Simulation summary

Ga2In2Te5Se in Cm by HSE06+D3(BJ) -> unit cell volume 584.0 Å³, number of formula units Z 2
WNbCN in P-6m2 by WC -> unit cell volume (Z = 1) 48.89 Å³